Calculated properties

At the r²SCAN+rVV10 level, Ge1 Pb1 S4 Sr1 in P2₁/m shows a mean atomic volume of 24.6 Å3/atom.
According to DFT (r2SCAN), MnNi14Zn in Amm2 has a net spin moment of 0.81 μ_B/atom.
According to DFT (LDA), Y2AlInO6 in Cm (remark: doubtful: it includes the strain energy of another functional's geometry) has an enthalpy of formation of -3.36 eV atom⁻¹.
At the G0W0+BSE level, cesium lithium tungstate in I4̄ shows a binding energy of the lowest zero-momentum exciton of 2.549 eV, a lowest dipole-allowed exciton energy of 4.655 eV and a RI at 589 nm (incl. excitons) of 1.662.